{"compound": "NiFe", "space_group": "#12", "method": "PBEsol", "cell volume V [Å³]": 86.44, "number of atoms in the cell": 8}
{"compound": "Pb3CdSnS5", "space_group": "#160", "method": "PBEsol", "cell volume V (hexagonal axes, 30 atoms) [Å³]": 720.9}